Calculated properties

Compound, Method, Remark, Result
tetragonal CuMnAs (100)/trigonal Sb2Te (0001) junction, r2SCAN+rVV10, -, work of separation per unit area 0.889 J/m^2; minimum distance across the interface d_min 2.58 Å; ΔΦ (CuMnAs relative to Sb2Te) -0.174 eV
cubic Ag (111)/trigonal MgCl2 (0001) junction, r2SCAN+rVV10, this method failed a lab check: work of separation, work of separation per unit area 0.282 J/m^2
orthorhombic Pd3Te2 (110)/rhombohedral SrUO4 (01-12) junction, r2SCAN+rVV10, this method failed a lab check: work of separation, work of separation per unit area 0.79 J/m^2
I4/mcm BaTe2(101) on Fm-3m NaBr(110), r2SCAN+rVV10, -, work of separation per unit area 0.55 J/m^2; minimum distance across the interface d_min 3.04 Å; interface dipole Δ -0.10 eV
"Fm-3m NaBr(100) on Fm-3m MgO(100), fit 2", r2SCAN+rVV10, -, work of separation per unit area 0.286 J/m^2; minimum distance across the interface d_min 2.64 Å; interface dipole Δ 0.0221 eV
trigonal Ge3N4 (10-10)/monoclinic TiS3 (001) junction, r2SCAN+rVV10, -, work of separation per unit area 0.58 J/m^2; minimum distance across the interface d_min 2.38 Å; interface dipole Δ 0.87 eV
cubic NdSe (100)/cubic NdSb (100) junction, r2SCAN+rVV10, -, work of separation per unit area 0.842 J/m^2; minimum distance across the interface d_min 3.27 Å; ΔΦ (NdSe relative to NdSb) -1.47 eV
Im-3m Cr(100) on Pnma NiSi(111), r2SCAN+rVV10, -, work of separation per unit area 3.44 J/m^2; minimum distance across the interface d_min 2.41 Å; ΔΦ (Cr relative to NiSi) -0.951 eV
"cubic Na2O (110)/tetragonal BaCu2O2 (001) junction, lattice match 2", r2SCAN+rVV10, -, work of separation per unit area 1.23 J/m^2; minimum distance across the interface d_min 1.77 Å; interface dipole Δ -0.316 eV
cubic ZnSe (110)/tetragonal Bi2O2Se (103) junction, r2SCAN+rVV10, -, work of separation per unit area 0.543 J/m^2; minimum distance across the interface d_min 1.97 Å; interface dipole Δ 0.680 eV
P4/mmm NbRu(110) on P-3m1 SrMg2As2(10-11), r2SCAN+rVV10, this method failed a lab check: work of separation, work of separation per unit area 1.59 J/m^2
cubic GaAs (110)/tetragonal AlInAs2 (100) [zincblende (110)] junction, r2SCAN+rVV10, -, work of separation per unit area 1.74 J/m^2; minimum distance across the interface d_min 2.46 Å; interface dipole Δ 0.0133 eV
hexagonal BN (0001)/rhombohedral AgInO2 (01-12) junction, r2SCAN+rVV10, -, work of separation per unit area 0.48 J/m^2; minimum distance across the interface d_min 1.58 Å; interface dipole Δ 0.16 eV
cubic FeCo (110)/monoclinic TiS3 (001) junction, r2SCAN+rVV10, this method failed a lab check: work of separation, work of separation per unit area 2.08 J/m^2
orthorhombic CaAg (001)/cubic ZnSe (110) junction, r2SCAN+rVV10, this method failed a lab check: work of separation, work of separation per unit area 1.28 J/m^2
Cmcm ZrSi(001) on R3m GeTe(11-20), r2SCAN+rVV10, this method failed a lab check: work of separation, work of separation per unit area 1.59 J/m^2
"cubic MgO (100)/cubic ZnTe (100) junction, lattice match 2", r2SCAN+rVV10, -, work of separation per unit area 0.660 J/m^2; minimum distance across the interface d_min 2.03 Å; interface dipole Δ -1.49 eV
K (110)/TiSi (001) interface, r2SCAN+rVV10, -, interface separation energy 0.84 J/m^2; W_ad (capped at 2γ_metal) 0.26 J/m^2; angle of contact 0 deg; interfacial separation 2.53 Å
In (101)/CaF2 (110) interface, r2SCAN+rVV10, this method failed a lab check: a work of adhesion's change between two substrates, interface separation energy 0.42 J/m^2; W_ad (capped at 2γ_metal) 0.42 J/m^2; angle of contact 101 deg
monoclinic MoO2 (010)/tetragonal TiAlN2 (001) [rock salt (100)] junction, r2SCAN+rVV10, -, work of separation per unit area 2.14 J/m^2; minimum distance across the interface d_min 1.84 Å; ΔΦ (MoO2 relative to TiAlN2) 4.37 eV
cubic ZrO2 (111)/cubic MgS (100) junction, r2SCAN+rVV10, -, work of separation per unit area 0.582 J/m^2; minimum distance across the interface d_min 2.02 Å; interface dipole Δ -0.0163 eV
P4/mbm Nb3Si2(100) on I-4 ZnAl2Se4(001), r2SCAN+rVV10, this method failed a lab check: work of separation, work of separation per unit area 1.76 J/m^2
hexagonal CdS (11-20)/tetragonal CuBSe2 (110) junction, r2SCAN+rVV10, -, work of separation per unit area 0.273 J/m^2; minimum distance across the interface d_min 1.89 Å; interface dipole Δ 0.0904 eV
cubic TiN (100)/rhombohedral CaPdF6 (01-12) junction, r2SCAN+rVV10, this method failed a lab check: work of separation, work of separation per unit area 3.73 J/m^2
tetragonal ZrO2 (100)/cubic Bi4Si3O12 (110) junction, r2SCAN+rVV10, -, work of separation per unit area 1.52 J/m^2; minimum distance across the interface d_min 2.03 Å; interface dipole Δ -1.35 eV
"cubic VTc (111)/cubic Au (111) junction, lattice match 2", r2SCAN+rVV10, -, work of separation per unit area 3.50 J/m^2; minimum distance across the interface d_min 2.59 Å; ΔΦ (VTc relative to Au) -1.16 eV
monoclinic InTaO4 (010)/rhombohedral Sb2Te2Se (0001) junction, r2SCAN+rVV10, -, work of separation per unit area 0.39 J/m^2; minimum distance across the interface d_min 3.08 Å; interface dipole Δ 0.38 eV
trigonal Sb2Te (0001)/tetragonal Hf3Ge2 (100) junction, r2SCAN+rVV10, -, work of separation per unit area 2.09 J/m^2; minimum distance across the interface d_min 2.72 Å; ΔΦ (Sb2Te relative to Hf3Ge2) 0.757 eV
rhombohedral PtCoO2 (01-12)/orthorhombic Fe3Al2Si4 (001) junction, r2SCAN+rVV10, -, work of separation per unit area 3.33 J/m^2; minimum distance across the interface d_min 1.83 Å; ΔΦ (PtCoO2 relative to Fe3Al2Si4) 1.11 eV
cubic CoSi2 (111)/rhombohedral GeSb2Te4 (0001) junction, r2SCAN+rVV10, this method failed a lab check: work of separation, work of separation per unit area 0.535 J/m^2
tetragonal In (001)/cubic ScS (100) junction, r2SCAN+rVV10, -, work of separation per unit area 0.857 J/m^2; minimum distance across the interface d_min 3.07 Å; ΔΦ (In relative to ScS) 1.17 eV
cubic ErMg (110)/tetragonal Pt3Ge (211) junction, r2SCAN+rVV10, -, work of separation per unit area 4.23 J/m^2; minimum distance across the interface d_min 2.53 Å; ΔΦ (ErMg relative to Pt3Ge) -1.52 eV